We ran HSE06 on LaTaN3 (P1) and found that its calculated band gap is 2.32 eV.

When C4H7N3O2S (P2/c) is calculated with r2SCAN+rVV10, the mean Bader basin volume (C) is 7.5 Å³, the mean Bader basin volume (H) is 3.1 Å³, the mean Bader basin volume (O) is 16.9 Å³, the mean Bader basin volume (N) is 14.0 Å³ and the mean Bader basin volume (S) is 29.4 Å³.

We ran HSE06+SOC on the InₓGa₁₋ₓP (x = 0.625)/AlₓGa₁₋ₓAs (x = 0.0625) heterojunction, (001) orientation, at the in-plane lattice constant of Al₀.₂₅Ga₀.₇₅As and found that its electron barrier from the first layer into the second is 0.00436 eV, its hole barrier from the first layer into the second is -0.379 eV, its calculated first layer's gap is 1.74 eV and its calculated second layer's gap is 1.37 eV.

We ran r²SCAN on AlGa₆Y₂ (P3̄m1, #164) and found that its electrons per atom (filled shells, Y 4d) is 2.2, its band centre from the Fermi level (filled shells, Y 4d) is -2.63 eV, its electrons per atom (filled shells, Ga 4s) is 1.0, its band centre from the Fermi level (filled shells, Ga 4s) is -6.64 eV, its electrons per atom (filled shells, Ga 4p) is 2.1 and its band centre from the Fermi level (filled shells, Ga 4p) is -3.73 eV.

We ran r2SCAN+SOC on electrons in Sb2SeS2 (Pnma) (remark: The undoped crystal's own electrons and holes change the coefficient by 10 μV/K or more up to 10¹⁸ per cm³ at 600 K and up to 10¹⁹ at 900 K, and the second set's often at heavier doping and lower temperature too. Those values hang on the gap, and on giving electrons and holes the same relaxation time. r2SCAN usually makes a gap too narrow. HSE06 gives these bands a gap of 0.73 eV) and found that its highest power factor over relaxation time (300 K) is 42 ×10¹⁰ W/(m K² s), its highest power factor over relaxation time (600 K) is 84 ×10¹⁰ W/(m K² s) and its highest power factor over relaxation time (900 K) is 110 ×10¹⁰ W/(m K² s).

We ran r2SCAN+U on CuEuP₂O₇ (P1̄, #2) and found that its magnetisation is 0.55 T and its spin polarisation at Fermi level is 100 %.

When hole carriers in Ta₂Sn₂O₇ (Fd3̄m, #227) is calculated with HSE06+SOC (remark: The holes are so heavy that they may hop rather than move in bands, which the calculation assumes), the Seebeck coefficient at 300 K (doping 1e+18 per cm³) is 792 μV/K, the Seebeck coefficient at 300 K (doping 1e+19 per cm³) is 594 μV/K, the Seebeck coefficient at 300 K (doping 1e+20 per cm³) is 396 μV/K and the Seebeck coefficient at 300 K (doping 1e+21 per cm³) is 201 μV/K.

When TaFeBa₄O₈ (Cmmm, #65) is calculated with r2SCAN+U, the energy of formation is -2.99 eV per atom.

When Sn at the Ga position (Sn_Ga) in a sheet of GaRhSe₃ (substituted fraction x = 1/4) is calculated with HSE12s, the work function is 5.32 eV.

We ran GGA-PBEsol on InRhIrZr (I4̄m2, #119) and found that its lowest optical phonon at the zone centre (negative if imaginary) is 137.7 cm⁻¹, its resistivity from phonons at 300 K (in the basal plane) is 51.80 μΩ cm, its resistivity from phonons at 300 K (along c) is 3.891 μΩ cm, its electron-phonon coupling constant λ is 0.179 and its electrons' mean free path at 300 K is 16.91 nm.

We ran r²SCAN on TiUCsTe₅ (Pmma, #51) (under biaxial strain of +2.4% in the (001) plane) and found that its volume is 36.4 Å³ per atom.

When ordered Ba₀.₅Sr₀.₅Au₂ (P6/mmm, #191) is calculated with WC, the volume is 25.6 Å³ per atom.

When a neutral Pt-on-Rh antisite defect (Pt_Rh) (site 2 of 3) in PtRh₆Mn (Pmmm, #47) (supercell size: 32 atoms) is calculated with r²SCAN, the mean outward shift of the defect site's first shell of neighbours is 0.017 Å and the largest shift of a host atom is 0.020 Å.

We ran HSE06+SOC on electrons in the conduction band of ordered Mg₀.₅Cd₀.₅SnP₂ (I4̄, #82) and found that its Seebeck coefficient at 300 K (doping 1e+18 per cm³) is -237 μV/K, its Seebeck coefficient at 300 K (doping 1e+19 per cm³) is -85 μV/K and its Seebeck coefficient at 300 K (doping 1e+20 per cm³) is -29 μV/K.

We ran r²SCAN on CuPd₂Zr (I4/mmm, #139) and found that its energy of formation is -0.61 eV per atom.

When a CoZn₁₃/diamond(001) Schottky junction is calculated with r²SCAN, the interface energy is 4.14 J/m².

When Au₅PdSr₆ (Cmmm, #65) is calculated with r²SCAN, the elastic constant (C44) is 18.9 GPa, the elastic constant (C55) is 19.2 GPa and the elastic constant (C66) is 20.5 GPa.

We ran HSE06 on GaMo (Cmcm, #63) and found that its lowest optical phonon at the zone centre (negative if imaginary) is 16.01 cm⁻¹.

When Al₂IrNiMn₄ (P4̄m2, #115) is calculated with r²SCAN, the states at the Fermi level is 0.45 per eV per atom.

We ran r2SCAN+U on ganomalite (MnPb₉Ca₅Si₉O₃₃) and found that its shear modulus is 33.2 GPa, its Young's modulus is 81.1 GPa, its Poisson ratio is 0.22, its density is 5.66 g/cm³, its hydrostatic bulk modulus is 45.6 GPa and its universal anisotropy index is 0.45. In the lab, it shows a density of 5.74 g/cm³ (ganomalite, measured specific gravity).

When RbPtO6Cl (P312) (-1% uniaxial strain along [0001]) is calculated with r²SCAN (remark: without LO-TO splitting), the top optical phonon is 749 cm⁻¹.

When a (0 0 1)-oriented surface of gallium antimonide (Pbam, #55) is calculated with r2SCAN+rVV10, the surface energy is 0.59 J/m².

When Cu₂AgSiF₈ (P1̄, #2) is calculated with r²SCAN, the elastic constant (C44) is 30.8 GPa, the elastic constant (C55) is 15.5 GPa, the elastic constant (C66) is 8.5 GPa, the elastic constant (C14) is -3.7 GPa, the elastic constant (C15) is 1.3 GPa and the elastic constant (C16) is 3.1 GPa.

We ran r2SCAN+rVV10 on In₂Zn₂NiPdZr₂ (P4̄m2, #115) and found that its energy of formation is -0.44 eV per atom.

When Sn2Zn2TeSSe2 (P3m1) (at 4 GPa) is calculated with r2SCAN+rVV10, the lattice constant a is 3.889 Å, the lattice constant c is 15.19 Å, the density is 5.725 g/cm³, the mean distance to the nearest neighbour is 2.523 Å, the shortest distance from Se to its first shell of neighbours is 2.673 Å and the longest distance from Se to its first shell of neighbours is 2.684 Å.

When a vacancy on the Au sublattice (V_Au) in Au₂BaO₄ (I4₁/a, #88) is calculated with HSE06, the transition level above valence band (+1/0) is 1.30 eV, the transition level below conduction band (+1/0) is 1.80 eV, the transition level above valence band (0/-1) is 1.40 eV, the transition level below conduction band (0/-1) is 1.70 eV, the transition level above valence band (-1/-3) is 2.38 eV and the transition level below conduction band (-1/-3) is 0.72 eV.

When PtHf₆Sb₂ (P6̄2m, #189) is calculated with r²SCAN, the nearest neighbours (Hf–Pt) is 2.67 Å and the nearest neighbours (Hf–Sb) is 2.96 Å.

When a (1 1 0)-oriented surface of BiAgF₄ (I4₁/amd, #141) (terminated by 2 F, with AgBi beneath) is calculated with r²SCAN, the tensile surface stress averaged over directions is 0.2 N/m.

When electrons in the conduction band of BaSF (C2/m, #12) is calculated with r2SCAN+SOC, the highest power factor over relaxation time (300 K) is 12 ×10¹⁰ W/(m K² s), the highest power factor over relaxation time (600 K) is 20 ×10¹⁰ W/(m K² s) and the highest power factor over relaxation time (900 K) is 20 ×10¹⁰ W/(m K² s).

When Cd5OTe4 (I-4m2) (at 0.5 GPa) is calculated with r²SCAN, the mean electron mass is 0.08 electron masses.

We ran r²SCAN on Sc3IrO6 (R-3) and found that its field gradient Vzz (Sc) is -2.89 ×10²¹ V/m², its field gradient's asymmetry (Sc) is 0.96, its quadrupole coupling size (Sc) is 15.4 MHz and its highest NQR line (Sc) is 2.97 MHz.

We ran r²SCAN on PdCo₄Hf (F4̄3m, #216) and found that its wavelength (dip in reflectance) is 470 nm and its reflectance (dip in reflectance) is 52 %.